Computed values

When V3CrPt4 (space group I4/mmm) is calculated with PBEsol+DMFT, the electronic specific heat coefficient is 27.680 mJ/(mol K²).